Calculated properties

Task: estimate the hybrid DFT (HSE06) result for Li2MgGa (space group Fm-3m, no. 225).
Answer: unit cell volume 264.6 Å³, number of atoms in the cell 16 and volume per atom 16.54 Å³